compound, symmetry, system, method, bulk elastic modulus [GPa], expt.
2H-SnS2, No. 164, pressure: 1.5 GPa, PBE+D3(BJ), 49, SnS2 (P-3m1) at ambient pressure: bulk modulus = 27.9 GPa